According to DFT-PBEsol, LiAlTe$_2$ (P3m1) has a ΔH$_f$ of -0.58 eV/atom.